{"formula": "orthorhombic Ta2NiOs2Rh", "sg": "#51", "xc": "PBEsol", "net magnetic moment μ [μB/atom]": 0.00}
{"formula": "hexagonal Na2NiCuAs2", "sg": "#187", "xc": "HSE06", "average volume per atom [Å3/atom]": 20.0}
{"formula": "TiNb14Sn", "sg": "P4/mmm", "xc": "r2SCAN", "principal component of the electric field gradient at the titanium site [×10²¹ V/m²]": -1.38, "electric field gradient asymmetry η at the titanium nucleus": 0.00, "absolute value of eQV_zz/h at the titanium nucleus [MHz]": 8.26, "highest pure quadrupole resonance frequency of titanium [MHz]": 1.77, "principal component of the electric field gradient at the tin site [×10²¹ V/m²]": -0.93, "electric field gradient asymmetry η at the tin nucleus": 0.00}
{"formula": "rhombohedral Zr4CrN5", "sg": "#166", "xc": "WC", "average DOS within approximately ±0.2 eV of the Fermi level [states/eV per atom]": 0.305, "electron spin polarization in an energy window around E_F [%]": -14.96, "maximum spin magnetic moment on a single atom [μ_B]": 2.012}
{"formula": "monoclinic CrCo3As4", "sg": "#6", "xc": "r2SCAN", "remark": "metallic, and in good metals electrons carry most of the heat", "B/G": 1.61, "speed of sound (longitudinal) [km/s]": 5.22, "shear wave velocity [km/s]": 3.04, "average sound velocity [km/s]": 3.38, "T_Debye [K]": 416, "minimum lattice thermal conductivity [W/m-K]": 1.1}
{"formula": "monoclinic CsLiUCl5", "sg": "#15", "xc": "r2SCAN+U", "effective electron mass at 3° to the c direction [m_e]": 4.0, "electron effective mass m* along a direction tilted 3° from the reciprocal axis a* [m_e]": 46}
{"formula": "HfO2", "case": "vacancy-mediated yttrium diffusion on the hafnium sublattice, monoclinic, net charge -5", "xc": "RPA+ on HSE06's orbitals", "remark": "The guest and the vacancy have formal charges of one sign, so they may repel, and be kept together only by the definition; this method missed its lab check", "migration energy barrier in the [0 0 1] direction [eV]": 2.63}
{"formula": "orthorhombic ScMg2In", "sg": "#63", "xc": "r2SCAN", "mean net atomic charge of Sc from Bader analysis [e]": 1.21, "mean net atomic charge of In from Bader analysis [e]": -2.95}
{"formula": "cubic BiPtSe", "sg": "#198", "xc": "r2SCAN", "G-modulus [GPa]": 35.5, "tensile modulus [GPa]": 95.3, "ν": 0.34, "crystallographic density D_x [g/cm3]": 11.7, "bulk modulus of elasticity [GPa]": 101, "universal anisotropy factor A_U": 0.09}
{"formula": "alpha-SrSiO3", "case": "(110)-oriented surface, terminated by half a plane of Sr, with O beneath, from the bulk band edges", "xc": "r2SCAN", "E_vac − E_VBM [eV]": 6.10}
{"formula": "L21 Pd2ZrIn", "xc": "MACE-MPA-0 (a learned potential that was trained on PBE), at its own relaxed structure and not DFT's", "average volume per atom [Å3/atom]": 18.3}
{"formula": "rhombohedral Ag2GeTeO6", "sg": "#146", "xc": "r2SCAN", "maximum polar-mode LO frequency ω_LO [cm^-1]": 699}
{"formula": "orthorhombic GeS2", "case": "free holes", "xc": "r2SCAN + SOC", "remark": "The holes are so heavy that they may hop rather than move in bands, which the calculation assumes", "maximum PF/τ at room temperature [×10¹⁰ W/(m K² s)]": 8.3, "maximum PF/τ at 600 K [×10¹⁰ W/(m K² s)]": 11, "maximum PF/τ at 900 K [×10¹⁰ W/(m K² s)]": 12}
{"formula": "Tl3BrCl2", "sg": "Immm", "xc": "r2SCAN+rVV10", "electron effective mass m_e* along the c direction [m_e]": 0.34, "electron m* (∥ a) [m_e]": 0.34, "electron effective mass along the b axis [m_e]": 0.35}
{"formula": "orthorhombic Y3Ga2Sn2", "sg": "#71", "xc": "r2SCAN", "unscreened plasma energy of the conduction electrons [eV]": 3.31, "minimum unscreened plasma energy over polarizations [eV]": 2.72, "lowest-energy plasmon [eV]": 13.77, "solar absorptance of an opaque sample [%]": 51, "T_vis of a 10 nm film [%]": 22, "bandwidth of hyperbolic dispersion [eV]": 0.00}
{"formula": "rhombohedral CdIn4P4S", "sg": "#160", "xc": "HSE06 + SOC", "S (undoped, 900 K) [μV K⁻¹]": -548}
{"formula": "P63/mmc LaSeF(10-10) on top of Fd-3m Ge(100)", "xc": "r2SCAN+rVV10", "ideal work of separation (W_sep) [J/m^2]": 0.388, "minimum interfacial distance [Å]": 2.16, "potential step due to the interface dipole [eV]": -0.709}
{"formula": "monoclinic KPb2OsO6", "sg": "#14", "case": "Mössbauer signal from 189Os nuclei", "xc": "r2SCAN", "δ(Os) relative to the ¹⁸⁹Ir source [mm/s]": -1.55}
{"formula": "A-La2O3", "case": "molybdenum substitutional on lanthanum", "xc": "DD-RSH-CAM", "transition level ε(+1/-1) measured from the VBM [eV]": 4.52, "transition level ε(+1/-1) measured down from the CBM [eV]": 1.77, "transition level ε(-1/-2) measured from the VBM [eV]": 4.62, "transition level ε(-1/-2) measured down from the CBM [eV]": 1.67, "transition level ε(-2/-3) measured from the VBM [eV]": 6.26, "transition level ε(-2/-3) measured down from the CBM [eV]": 0.04}
{"formula": "monoclinic Ba3Zn2SnPb3", "sg": "#8", "xc": "PET-OMAD-S (machine-learned potential)", "remark": "doubtful: the cell and its end members may not have kept one structure", "alloy formation enthalpy from the C2/m parent compounds Ba3Zn2Sn4 and Ba3Zn2Pb4 [meV atom⁻¹]": -7.915}
{"formula": "hexagonal BaCdGa", "sg": "#194", "xc": "r2SCAN", "lowest ω_opt(Γ) (< 0 if imaginary) [cm^-1]": 39.46}
{"formula": "rhombohedral ZnAlAsS", "sg": "#160", "case": "free holes", "xc": "r2SCAN + SOC", "S at carrier concentration 1e+18 cm⁻³ and T = 600 K [μV K⁻¹]": 560, "S at carrier concentration 1e+19 cm⁻³ and T = 600 K [μV K⁻¹]": 366, "S at carrier concentration 1e+20 cm⁻³ and T = 600 K [μV K⁻¹]": 198, "S at carrier concentration 1e+21 cm⁻³ and T = 600 K [μV K⁻¹]": 81}
{"formula": "monoclinic Zr2TiNi3PdAs4", "sg": "#6", "xc": "r2SCAN", "average QTAIM atomic volume of Zr [Å³]": 13.5, "average QTAIM atomic volume of Ti [Å³]": 10.5, "average QTAIM atomic volume of Ni [Å³]": 12.9, "average QTAIM atomic volume of Pd [Å³]": 18.7, "average QTAIM atomic volume of As [Å³]": 20.6}
{"formula": "tetragonal WPt5Al4", "sg": "#123", "xc": "HSE06", "calculated energy gap [eV]": 0.00}